DFT results

Within r²SCAN, the Ca-Ag-Au compound Ca2AgAu3 (space group Cm, monoclinic) is found to have a bare plasma frequency ωpl of 4.85 eV, a Fermi velocity vF (rms) of 8.15 ×10⁵ m/s, a ρ0 × λ of 17.9 ×10⁻¹⁶ Ω m², a lowest free-carrier plasma energy of 4.33 eV, an ωp,max of 5.45 eV and a ρ × λ (best axis) of 14.0 ×10⁻¹⁶ Ω m².

Within r²SCAN, Sr2Ni3PdGe4 (strontium nickel palladium germanide) (space group P-4m2, tetragonal) is found to have a bare plasma frequency ωpl of 4.61 eV, a Fermi velocity vF (rms) of 5.30 ×10⁵ m/s, a ρ0 × λ of 12.6 ×10⁻¹⁶ Ω m², a lowest free-carrier plasma energy of 3.11 eV, an ωp,max of 5.20 eV and a ρ × λ (best axis) of 9.57 ×10⁻¹⁶ Ω m².

Ag2Au4Ga3 (space group Cmce) was studied in r²SCAN, where its bare plasma frequency ωpl equals 5.28 eV, its Fermi velocity vF (rms) equals 7.73 ×10⁵ m/s, its ρ0 × λ equals 14.4 ×10⁻¹⁶ Ω m², its lowest free-carrier plasma energy equals 4.92 eV, its ωp,max equals 5.68 eV and its ρ × λ (best axis) equals 12.7 ×10⁻¹⁶ Ω m².

Mg2Ni2RuZn5 (space group P4/mbm) was studied in r²SCAN, where its bare plasma frequency ωpl equals 4.04 eV, its Fermi velocity vF (rms) equals 5.66 ×10⁵ m/s, its ρ0 × λ equals 18.0 ×10⁻¹⁶ Ω m², its lowest free-carrier plasma energy equals 3.02 eV, its ωp,max equals 5.53 eV and its ρ × λ (best axis) equals 9.96 ×10⁻¹⁶ Ω m².

Within r2SCAN+U, BiCuIrO5 (bismuth copper iridium oxide) (space group P-1, triclinic) is found to have a bare plasma frequency ωpl of 1.88 eV, a Fermi velocity vF (rms) of 2.50 ×10⁵ m/s, a ρ0 × λ of 36.8 ×10⁻¹⁶ Ω m², a lowest free-carrier plasma energy of 1.34 eV, an ωp,max of 2.24 eV and a ρ × λ (best axis) of 27.0 ×10⁻¹⁶ Ω m².

Within r2SCAN+rVV10, NaYbP2S6 (space group P-1, triclinic) is found to have a bare plasma frequency ωpl of 0.84 eV, a Fermi velocity vF (rms) of 0.95 ×10⁵ m/s, a ρ0 × λ of 150 ×10⁻¹⁶ Ω m², a lowest free-carrier plasma energy of 0.09 eV, an ωp,max of 1.45 eV and a ρ × λ (best axis) of 56.0 ×10⁻¹⁶ Ω m².

Within r²SCAN, the Y-Ni-Pt-Ga compound Y2Ni3PtGa4 (space group P-4m2, tetragonal) is found to have a bare plasma frequency ωpl of 4.28 eV, a Fermi velocity vF (rms) of 4.51 ×10⁵ m/s, a ρ0 × λ of 13.1 ×10⁻¹⁶ Ω m², a lowest free-carrier plasma energy of 2.98 eV, an ωp,max of 4.80 eV and a ρ × λ (best axis) of 10.5 ×10⁻¹⁶ Ω m².

Within r²SCAN, Y2IrSb (space group Amm2) is found to have a bare plasma frequency ωpl of 2.28 eV, a Fermi velocity vF (rms) of 3.77 ×10⁵ m/s, a ρ0 × λ of 38.7 ×10⁻¹⁶ Ω m², a lowest free-carrier plasma energy of 0.88 eV, an ωp,max of 2.92 eV and a ρ × λ (best axis) of 25.4 ×10⁻¹⁶ Ω m².

Within r²SCAN, the Mg-Zr-Ir-Cu compound MgZrIrCu (space group F-43m, cubic) is found to have a bare plasma frequency ωpl of 4.69 eV, a Fermi velocity vF (rms) of 4.64 ×10⁵ m/s and a ρ0 × λ of 11.7 ×10⁻¹⁶ Ω m².

the Y-Ga-Al compound Y3Ga2Al7 (space group Cmmm, orthorhombic) was studied in r²SCAN, where its bare plasma frequency ωpl equals 3.74 eV, its Fermi velocity vF (rms) equals 5.97 ×10⁵ m/s, its ρ0 × λ equals 22.2 ×10⁻¹⁶ Ω m², its lowest free-carrier plasma energy equals 2.97 eV, its ωp,max equals 4.25 eV and its ρ × λ (best axis) equals 17.6 ×10⁻¹⁶ Ω m².

Within r²SCAN, the Yb-Au-Ga-Al compound YbAuGaAl2 (space group I4mm, tetragonal) is found to have a bare plasma frequency ωpl of 4.63 eV, a Fermi velocity vF (rms) of 5.84 ×10⁵ m/s and a ρ0 × λ of 13.9 ×10⁻¹⁶ Ω m².

Within r²SCAN, CaPt3AuB (calcium platinum gold boride) (space group P6/mmm, hexagonal) is found to have a bare plasma frequency ωpl of 4.63 eV, a Fermi velocity vF (rms) of 7.45 ×10⁵ m/s, a ρ0 × λ of 18.0 ×10⁻¹⁶ Ω m², a lowest free-carrier plasma energy of 3.45 eV, an ωp,max of 6.36 eV and a ρ × λ (best axis) of 10.4 ×10⁻¹⁶ Ω m².

Within r²SCAN, the Co-Pt-In compound Co4PtIn5 (space group P4/mmm, tetragonal) is found to have a bare plasma frequency ωpl of 3.05 eV, a Fermi velocity vF (rms) of 3.59 ×10⁵ m/s, a ρ0 × λ of 21.2 ×10⁻¹⁶ Ω m², a lowest free-carrier plasma energy of 2.44 eV, an ωp,max of 3.31 eV and a ρ × λ (best axis) of 17.9 ×10⁻¹⁶ Ω m².

MnCu4Au (space group Pmmm) was studied in r²SCAN, where its bare plasma frequency ωpl equals 4.12 eV, its Fermi velocity vF (rms) equals 5.19 ×10⁵ m/s, its ρ0 × λ equals 16.3 ×10⁻¹⁶ Ω m², its lowest free-carrier plasma energy equals 3.57 eV, its ωp,max equals 4.45 eV and its ρ × λ (best axis) equals 13.5 ×10⁻¹⁶ Ω m².

the Ti-Rh-Ir-Al compound TiRhIr2Al4 (space group R-3m, rhombohedral) was studied in r²SCAN, where its bare plasma frequency ωpl equals 2.93 eV, its Fermi velocity vF (rms) equals 3.40 ×10⁵ m/s, its ρ0 × λ equals 20.7 ×10⁻¹⁶ Ω m², its lowest free-carrier plasma energy equals 2.93 eV, its ωp,max equals 2.94 eV and its ρ × λ (best axis) equals 19.2 ×10⁻¹⁶ Ω m².

Within r²SCAN, the Sr-Sn compound Sr5Sn4 (space group C2/m, monoclinic) is found to have a bare plasma frequency ωpl of 1.47 eV, a Fermi velocity vF (rms) of 3.40 ×10⁵ m/s, a ρ0 × λ of 83.7 ×10⁻¹⁶ Ω m², a lowest free-carrier plasma energy of 0.90 eV, an ωp,max of 1.90 eV and a ρ × λ (best axis) of 54.3 ×10⁻¹⁶ Ω m².

Within r²SCAN, CaZnSi2 (space group Cmcm) is found to have a bare plasma frequency ωpl of 4.64 eV, a Fermi velocity vF (rms) of 8.33 ×10⁵ m/s, a ρ0 × λ of 21.1 ×10⁻¹⁶ Ω m², a lowest free-carrier plasma energy of 1.92 eV, an ωp,max of 5.64 eV and a ρ × λ (best axis) of 15.2 ×10⁻¹⁶ Ω m².

the Ni-Pt compound Ni4Pt5 (space group C2/m, monoclinic) was studied in r²SCAN, where its bare plasma frequency ωpl equals 4.91 eV, its Fermi velocity vF (rms) equals 3.41 ×10⁵ m/s, its ρ0 × λ equals 8.68 ×10⁻¹⁶ Ω m², its lowest free-carrier plasma energy equals 4.53 eV, its ωp,max equals 5.37 eV and its ρ × λ (best axis) equals 7.52 ×10⁻¹⁶ Ω m².

the Fe-Ni-Sn compound FeNi9Sn2 (space group P4/mmm, tetragonal) was studied in r²SCAN, where its bare plasma frequency ωpl equals 2.79 eV, its Fermi velocity vF (rms) equals 2.88 ×10⁵ m/s, its ρ0 × λ equals 24.0 ×10⁻¹⁶ Ω m², its lowest free-carrier plasma energy equals 2.40 eV, its ωp,max equals 2.96 eV and its ρ × λ (best axis) equals 21.2 ×10⁻¹⁶ Ω m².

Within r²SCAN, the Cu-Au-Ga compound Cu5Au2Ga2 (space group P-1, triclinic) is found to have a bare plasma frequency ωpl of 5.36 eV, a Fermi velocity vF (rms) of 7.89 ×10⁵ m/s, a ρ0 × λ of 14.5 ×10⁻¹⁶ Ω m², a lowest free-carrier plasma energy of 4.73 eV, an ωp,max of 6.14 eV and a ρ × λ (best axis) of 11.2 ×10⁻¹⁶ Ω m².

TiWB3 (titanium tungsten boride) (space group Cmcm, orthorhombic) was studied in r²SCAN, where its bare plasma frequency ωpl equals 4.91 eV, its Fermi velocity vF (rms) equals 5.83 ×10⁵ m/s, its ρ0 × λ equals 12.5 ×10⁻¹⁶ Ω m², its lowest free-carrier plasma energy equals 4.66 eV, its ωp,max equals 5.06 eV and its ρ × λ (best axis) equals 11.7 ×10⁻¹⁶ Ω m².

Ti2WRh9 (space group R3m) was studied in r²SCAN, where its bare plasma frequency ωpl equals 4.61 eV, its Fermi velocity vF (rms) equals 4.18 ×10⁵ m/s, its ρ0 × λ equals 10.3 ×10⁻¹⁶ Ω m², its lowest free-carrier plasma energy equals 3.83 eV, its ωp,max equals 4.96 eV and its ρ × λ (best axis) equals 9.28 ×10⁻¹⁶ Ω m².

Within r2SCAN+U, NaMn3(CO3)4 (space group R32, rhombohedral) is found to have a bare plasma frequency ωpl of 0.96 eV, a Fermi velocity vF (rms) of 1.19 ×10⁵ m/s, a ρ0 × λ of 68.7 ×10⁻¹⁶ Ω m², a lowest free-carrier plasma energy of 0.84 eV, an ωp,max of 1.02 eV and a ρ × λ (best axis) of 62.0 ×10⁻¹⁶ Ω m².

the Mg-Nb-Ga compound Mg6NbGa12 (space group R-3, rhombohedral) was studied in r²SCAN, where its bare plasma frequency ωpl equals 4.14 eV, its Fermi velocity vF (rms) equals 5.26 ×10⁵ m/s, its ρ0 × λ equals 16.5 ×10⁻¹⁶ Ω m², its lowest free-carrier plasma energy equals 3.98 eV, its ωp,max equals 4.45 eV and its ρ × λ (best axis) equals 15.0 ×10⁻¹⁶ Ω m².